Calculated properties

Calculations on monoclinic Ca4ClF7 (Pm) with r2SCAN meta-GGA yield a unit cell volume of 183.6 Å³, a number of formula units Z of 1 and a volume per atom of 15.30 Å³.

With SevenNet-0 (machine-learned potential), we obtain for bixbyite In2O3 a unit-cell volume (Z = 16) of 1092 Å³.

With DFT (PBEsol), we obtain for rhombohedral Rb5CuBiSb (R3m) a cell volume (hexagonal axes) of 954.1 Å³ and a number of formula units Z of 3.

With r²SCAN+rVV10, we obtain for rhombohedral CsPt2Te3 (R-3m) a unit-cell volume (hexagonal axes) of 1169 Å³, a number of atoms in the cell of 36 and a volume per atom of 32.46 Å³.

Calculations on Y2Hf3 (Pbcm) with r2SCAN meta-GGA yield a unit cell volume (Z = 8) of 1078 Å³.

Calculations on monoclinic Ga4In2N3Sb3 (Cm) with PET-MAD-S 1.6 (machine-learned potential) yield a volume of the conventional unit cell of 483.1 Å³ and a number of formula units Z of 2.

With r2SCAN meta-GGA, we obtain for orthorhombic RhOsO4 (Cmmm) a cell volume V of 126.6 Å³ and a number of atoms in the cell of 12.

With PBEsol+U, we obtain for Ag2S (Cmcm) (remark: doubtful: it relaxed to a cell whose proportions differ from the given one's by over 8%) a unit cell volume of 233.2 Å³ and a number of atoms in the cell of 12.

With DFT-LDA, we obtain for orthorhombic HCrO2 (Cmcm) a conventional cell volume (Z = 4) of 129.9 Å³.

Calculations on rhombohedral In2NAs (R3m) with PET-OMAD-S (machine-learned potential) yield a volume of the unit cell (hexagonal axes, 12 atoms) of 256.0 Å³.

With AM05, we obtain for rhombohedral Au6As2O6SeS (R3) a volume of the unit cell (hexagonal axes) of 931.9 Å³ and a number of formula units Z of 3.

Calculations on cubic Mg2NiAu (Fm-3m) with DFT (PBEsol) yield a cell volume V of 247.3 Å³ and a number of formula units Z of 4.

Calculations on rhombohedral ZnInAsTe (R3m) with r2SCAN meta-GGA yield a unit cell volume (hexagonal axes) of 343.1 Å³, a number of formula units Z of 3 and a volume per atom of 28.59 Å³.

Calculations on Lu2O3 (R-3c) with DFT (PBEsol) yield a cell volume V (hexagonal axes) of 402.7 Å³ and a number of atoms in the cell of 30.

Calculations on monoclinic HfV3O8 (P2/m) with CHGNet 0.3.0 (machine-learned potential) yield a cell volume V of 131.0 Å³ and a number of atoms in the cell of 12.

Calculations on Cs2La2Ti3O10 (I4/mmm) with r2SCAN meta-GGA yield a volume of the unit cell (34 atoms) of 496.4 Å³.

With GFN1-xTB (tight binding), we obtain for TiS2 (P-3m1) (remark: doubtful: it relaxed to a cell whose proportions differ from the given one's by over 8%) a conventional cell volume of 51.94 Å³ and a number of atoms in the cell of 3.

Calculations on orthorhombic W3Ag (Cmmm) with DFT (PBEsol) yield a cell volume (Z = 2) of 127.3 Å³.

Calculations on CaF2-type NiSi2 with r2SCAN meta-GGA yield a unit cell volume (12 atoms) of 156.1 Å³.

Calculations on monoclinic Fe3Co2 (C2/m) with DFT (PBE) yield a unit-cell volume (Z = 2) of 114.8 Å³.

With PET-OMat-S (machine-learned potential), we obtain for rhombohedral SnSi8C (R3m) a conventional cell volume (hexagonal axes) of 588.3 Å³ and a number of atoms in the cell of 30.

With DFT (PBE), we obtain for orthorhombic PtCu (Amm2) a unit cell volume (Z = 2) of 59.39 Å³.

With WC, we obtain for MgCu2 (I4/mmm) a conventional cell volume (Z = 2) of 82.15 Å³ and a volume per atom of 13.69 Å³.

With r2SCAN meta-GGA, we obtain for LaReBeB3 (Pbam) a conventional cell volume of 288.5 Å³ and a number of atoms in the cell of 24.

Calculations on orthorhombic CsGaSnTe3 (Cmcm) with r²SCAN+rVV10 yield a volume of the unit cell (Z = 4) of 880.8 Å³.

Calculations on orthorhombic FeRhPtNi (Pmmm) with DFT (PBEsol) yield a volume of the conventional unit cell of 51.51 Å³, a number of atoms in the cell of 4 and a volume per atom of 12.88 Å³.

Calculations on orthorhombic Hg2TeO3 (Pma2) with r²SCAN+rVV10 yield a cell volume V (Z = 2) of 233.2 Å³.

Calculations on rhombohedral Au4SrP2 (R-3m) with DFT (PBEsol) yield a volume of the unit cell (hexagonal axes, 21 atoms) of 403.4 Å³ and a volume per atom of 19.21 Å³.

Calculations on monoclinic MnSe2O5 (C2/c) with r²SCAN+U yield a unit cell volume of 456.0 Å³ and a number of atoms in the cell of 32.

Calculations on monoclinic Li3ErI6 (C2) with r²SCAN+rVV10 yield a unit cell volume (Z = 2) of 650.4 Å³ and a volume per atom of 32.52 Å³.

Calculations on orthorhombic Mg5Cd (Amm2) with DFT (PBEsol) yield a conventional cell volume of 261.2 Å³ and a number of formula units Z of 2.

Calculations on rhombohedral InAs3 (R-3m) with r2SCAN meta-GGA yield a unit-cell volume (hexagonal axes) of 563.8 Å³ and a number of atoms in the cell of 24.